DFT results

Within HSE06, Pd7SeTe8 (Cm) (far pair) (remark: doubtful: it includes the strain energy of another functional's geometry) is found to have a pair interaction energy (negative = attractive) of 0.032 eV.